DFT results

compound; space group; system; theory; result; experimental value
HfTi3Pd12; P4/mmm; -; r2SCAN; "distance to the convex hull 12 meV/atom; cohesive energy 5.05 eV/atom; density of states at the Fermi level 0.30 per eV per atom; unrenormalised electronic heat capacity coefficient 11.4 mJ/(mol K²); calculated density 11.06 g/cc; heat of formation with spin-orbit effects included -0.701 eV/atom"; -
NaCl-type HoAs; -; -; r2SCAN; "distance to the convex hull 0.0 meV/atom; density of states at the Fermi level 0.08 per eV per atom; unrenormalised electronic heat capacity coefficient 0.38 mJ/(mol K²); calculated density 8.28 g/cc"; -
MnAgGa2; P4/mmm; -; r2SCAN; "distance to the convex hull 72 meV/atom; cohesive energy 3.01 eV/atom; density of states at the Fermi level 0.28 per eV per atom; unrenormalised electronic heat capacity coefficient 2.64 mJ/(mol K²); calculated density 8.13 g/cc"; -
Ti3Se; I-4; -; PBEsol+DMFT; electronic specific heat coefficient 9.568 mJ/(mol K²); -
Ba2 Mn1 O6 Y1; Fm-3m; -; r2SCAN+U; "distance to the convex hull 53 meV/atom; density of states at the Fermi level 0.40 per eV per atom; unrenormalised electronic heat capacity coefficient 9.3 mJ/(mol K²); calculated density 6.05 g/cc"; -
SrPt3O4; Pm-3n; -; r2SCAN; "distance to the convex hull 54 meV/atom; cohesive energy 4.99 eV/atom; density of states at the Fermi level 0.13 per eV per atom; unrenormalised electronic heat capacity coefficient 2.56 mJ/(mol K²); calculated density 12.08 g/cc; heat of formation with spin-orbit effects included -1.205 eV/atom"; -
LaRhIn; P-62m; -; r2SCAN, harmonic; "r2SCAN first phonon gap ω_top/ω_bottom (no gap = 1) 1.07; r2SCAN ZPE 17.8 meV/atom; vibrational contribution to the entropy at 298 K using the r²SCAN functional 138.3 J/(mol K)"; -
In1 Sc3; Pmmn; -; r2SCAN; "distance to the convex hull 36 meV/atom; cohesive energy 3.97 eV/atom; density of states at the Fermi level 0.66 per eV per atom; unrenormalised electronic heat capacity coefficient 6.20 mJ/(mol K²); calculated density 4.47 g/cc"; In1 Sc3 (hexagonal, P63/mmc): density = 4.38 g/cm³
O3 Sb1 Y3; C2/m; -; r2SCAN; "constant-volume heat capacity at 50 K 37.1 J/(mol K); constant-volume heat capacity at 100 K 81.9 J/(mol K); constant-volume heat capacity at 200 K 130.9 J/(mol K); constant-volume heat capacity at 298 K 150.5 J/(mol K); constant-volume heat capacity at 600 K 168.0 J/(mol K); constant-volume heat capacity at 1000 K 172.2 J/(mol K)"; -
Mg3Ni20P6; Fm-3m; -; r2SCAN; "constant-pressure heat capacity at 300 K 661 J/(mol K); specific heat capacity at 300 K 0.462 J/(g K); electronic heat capacity 6 J/(mol K)"; -
As6 Ba2 O11; P1; -; r2SCAN; "constant-volume heat capacity at 50 K 108 J/(mol K); constant-volume heat capacity at 100 K 205 J/(mol K); constant-volume heat capacity at 200 K 315 J/(mol K); constant-volume heat capacity at 298 K 374 J/(mol K); constant-volume heat capacity at 600 K 441 J/(mol K); constant-volume heat capacity at 1000 K 462 J/(mol K)"; -
YAgP2Se6; P-31c; -; r2SCAN+rVV10; "constant-volume heat capacity at 50 K 100 J/(mol K); constant-volume heat capacity at 100 K 162 J/(mol K); constant-volume heat capacity at 200 K 211 J/(mol K); constant-volume heat capacity at 298 K 229 J/(mol K); constant-volume heat capacity at 600 K 244 J/(mol K); constant-volume heat capacity at 1000 K 247 J/(mol K)"; -
Sr2AuP; Fm-3m; -; r2SCAN; "lowest zone-center optical phonon frequency (negative if imaginary) 75.26 cm^-1; linear CTE α_avg (300 K) 17.32 ppm/°C; macroscopic Grüneisen parameter at 300 K 1.690; Cp at 300 K 99.68 J/(mol K); 298.15 K entropy 178.76 J/(mol K)"; -
In3 Ni1 Pd2 Y3; P-62m; -; r2SCAN; "distance to the convex hull 0.0 meV/atom; cohesive energy 4.40 eV/atom; density of states at the Fermi level 0.87 per eV per atom; unrenormalised electronic heat capacity coefficient 18.36 mJ/(mol K²); calculated density 7.71 g/cc"; -
Nb2 Pd1 Te4; C2/m; -; PBEsol+DMFT; electronic specific heat coefficient 11.340 mJ/(mol K²); -
Y4Co3Al16; P4/mmm; -; r2SCAN; "distance to the convex hull 16 meV/atom; cohesive energy 4.31 eV/atom; density of states at the Fermi level 0.21 per eV per atom; unrenormalised electronic heat capacity coefficient 11.3 mJ/(mol K²); calculated density 4.01 g/cc"; -
monoclinic wolframite ScNbO4; -; -; r2SCAN; "linear CTE α_avg (300 K) 3.914 ppm/°C; macroscopic Grüneisen parameter at 300 K 0.784; Cp at 300 K 112.32 J/(mol K); 298.15 K entropy 101.34 J/(mol K)"; -
Al1 Mo2 Ti3; P4/mmm; -; r2SCAN; "distance to the convex hull 44 meV/atom; cohesive energy 5.05 eV/atom; density of states at the Fermi level 0.90 per eV per atom; unrenormalised electronic heat capacity coefficient 12.78 mJ/(mol K²); calculated density 6.27 g/cc"; -
B2 Ru3 Zr1; P6/mmm; -; r2SCAN; "distance to the convex hull 51 meV/atom; cohesive energy 6.66 eV/atom; density of states at the Fermi level 0.79 per eV per atom; unrenormalised electronic heat capacity coefficient 11.22 mJ/(mol K²); calculated density 9.16 g/cc"; -
O6 Sr1 Ta2; C2/m; -; r2SCAN; "phonon entropy at 50 K 16.2 J/(mol K); phonon entropy at 100 K 54.9 J/(mol K); phonon entropy at 200 K 130.5 J/(mol K); phonon entropy at 298 K 192.6 J/(mol K); phonon entropy at 600 K 325.8 J/(mol K); phonon entropy at 1000 K 434.7 J/(mol K)"; -
Ti3CoNi2; P-3m1; -; r2SCAN; "distance to the convex hull 59 meV/atom; cohesive energy 5.03 eV/atom; density of states at the Fermi level 1.01 per eV per atom; unrenormalised electronic heat capacity coefficient 14.34 mJ/(mol K²); calculated density 6.59 g/cc"; -
Mo4 Sc1 Zr1; F-43m; -; r2SCAN; "distance to the convex hull 4 meV/atom; cohesive energy 5.44 eV/atom; density of states at the Fermi level 0.73 per eV per atom; unrenormalised electronic heat capacity coefficient 10.32 mJ/(mol K²); calculated density 7.93 g/cc"; -
Fe2 Lu1 Si2(100) surface; I4/mmm; 5.8 Å thick; PBEsol+DMFT; electronic specific heat coefficient 31.895 mJ/(mol K²); -
Am1 Li3 Te3; R-3; -; r2SCAN+rVV10; "distance to the convex hull 66 meV/atom; cohesive energy 3.35 eV/atom; density of states at the Fermi level 0.40 per eV per atom; unrenormalised electronic heat capacity coefficient 6.58 mJ/(mol K²); calculated density 5.42 g/cc; heat of formation with spin-orbit effects included -1.217 eV/atom"; -